Computed values

1. KBi3O4Cl2 (#38): DFT (r2SCAN) unit-cell volume 393.4 Å³, number of formula units Z 2
2. C5H6ClN3O2 (#2): r2SCAN+rVV10 unit cell volume 335.6 Å³, number of formula units Z 2, volume per atom 9.870 Å³
3. FrGaSSe (P-1): DFT (PBEsol) unit cell volume (Z = 2) 261.1 Å³, volume per atom 32.63 Å³
4. YCu2HgP2 (#164): DFT (r2SCAN) volume of the unit cell (Z = 1) 110.5 Å³
5. Ta3Co2Ga2 (#139): DFT (r2SCAN) cell volume 211.8 Å³, number of atoms in the cell 14
6. LiSr2CuN2 (#47): r2SCAN+rVV10 volume of the unit cell (6 atoms) 105.3 Å³, volume per atom 17.55 Å³
7. Sc5SiS4 (I4/m): hybrid DFT (HSE06) unit cell volume 362.0 Å³, number of formula units Z 2, volume per atom 18.10 Å³
8. marcasite FeTe2: PET-OMAD-S (machine-learned potential) cell volume V 123.7 Å³, number of formula units Z 2
9. TiW2 (#139): r2SCAN+rVV10 unit-cell volume (Z = 2) 95.34 Å³, volume per atom 15.89 Å³
10. HfSn2S4Se2 (#8): PET-OMAD-S+D3(BJ) (machine-learned potential) volume of the unit cell (18 atoms) 393.2 Å³
11. WSeTe (Pnma): PBE+D3(BJ) unit-cell volume (12 atoms) 268.5 Å³
12. Cs3Cu3Sb2 (#12): HSEsol unit cell volume 574.1 Å³, number of formula units Z 2
13. MnFe2BGe (#140): DFT (PBE) cell volume V (Z = 4) 229.8 Å³, volume per atom 11.49 Å³
14. HgTe (F-43m): Stillinger-Weber (force field) cell volume (Z = 4) 269.6 Å³
15. MgHgPb2As3P (#1): DFT (PBEsol) unit cell volume 228.1 Å³, number of formula units Z 1
16. FeTi2Si2 (#71): hybrid DFT (HSE06) unit cell volume 135.1 Å³, number of formula units Z 2
17. Lu6TeO12 (R-3): DFT (r2SCAN) cell volume (hexagonal axes, Z = 3) 738.1 Å³
18. Mg2SnSe2I2 (#166): r2SCAN+rVV10 unit cell volume (hexagonal axes, Z = 3) 591.6 Å³
19. PbZrO3 (#167): N12 unit cell volume (hexagonal axes, Z = 6) 415.8 Å³
20. Pt6GeSi2 (#157): MACE-MPA-0 (machine-learned potential) unit cell volume (Z = 1) 137.4 Å³, volume per atom 15.27 Å³
21. LuY2O4I (#12): hybrid DFT (HSE06) volume of the conventional unit cell 558.7 Å³, number of formula units Z 4, volume per atom 17.46 Å³
22. Gd2Cu2In (#127): DFT (r2SCAN) unit cell volume 216.0 Å³, number of atoms in the cell 10
23. Mg3Pd4Al2 (P-3m1): PET-MAD-S 1.6 (machine-learned potential) unit cell volume (Z = 1) 138.4 Å³
24. Cd3HgZn2Se6 (P3m1): DFT (PBEsol) unit cell volume (Z = 1) 314.9 Å³, volume per atom 26.24 Å³